[r²SCAN] trigonal CuLu3O5 (P-3c1, #165): unit-cell volume = 704.7 Å³, number of formula units Z = 6
[CHGNet 0.3.0+D3(BJ) (machine-learned potential)] cubic ordered Al0.25Ga0.75N (Pm-3m, #221): unit-cell volume (8 atoms) = 74.23 Å³
[HSE06] monoclinic SnPb5S6 (P2/m, #10): unit-cell volume (Z = 1) = 314.6 Å³
[HISS] tetragonal W3As4 (I4/mmm, #139): unit-cell volume = 216.5 Å³, number of formula units Z = 2